compound  space group  theory  result
monoclinic scandium vanadate (ScVO₄)  No. 13  DFT-r2SCAN  cell volume V (12 atoms) 122.4 Å³
trigonal TiSnS₂Se₂  No. 164  r2SCAN+D3(BJ)  unit-cell volume (12 atoms) 271.5 Å³
orthorhombic KCa₂BiO₅  No. 71  DFT-r2SCAN  cell volume V (18 atoms) 277.9 Å³
WMo3N4  P-6m2  DFT-r2SCAN  unit cell volume (16 atoms) 160.2 Å³
NiAs-type titanium arsenide  -  DFT-PBE  unit cell volume (Z = 2) 71.12 Å³; volume per atom 17.78 Å³
monoclinic ScRh₃Sb₂  No. 12  DFT-r2SCAN  cell volume V (36 atoms) 661.3 Å³
trigonal Mg₃STe₂  No. 164  PET-OMAD-S (machine-learned potential)  cell volume (6 atoms) 136.8 Å³
tetragonal Ba₂Sc₂O₅  No. 123  DFT-r2SCAN  volume of the unit cell 141.2 Å³; number of formula units Z 1; volume per atom 15.69 Å³
monoclinic Sn₅Ge₄Si  No. 8  DFT (LDA)  volume of the unit cell 535.3 Å³; number of formula units Z 2; volume per atom 26.77 Å³
hexagonal CsPd₃Pb₅  No. 191  DFT-r2SCAN  conventional cell volume 272.5 Å³; number of formula units Z 1
orthorhombic stannous fluoride  -  PET-MAD-S 1.6 (machine-learned potential)  conventional cell volume (12 atoms) 216.3 Å³
rhombohedral SnF₃  No. 148  DFT-PBE  unit cell volume (hexagonal axes) 490.8 Å³; number of atoms in the cell 24